## Hf₄Ru (space group I4/m)
DFT (LDA) results
remark: doubtful: it includes the strain energy of another functional's geometry
ΔEf: -0.3 eV per atom